DFT results

NaSrVSiO6 (F-43m), temperature: 300, grain: 20; Boltzmann equation in PET-MAD, on a structure that the potential relaxed and DFT didn't; κl,avg (grain size 20 nm, 300 K, MLIP-BTE): 4.28 W/mK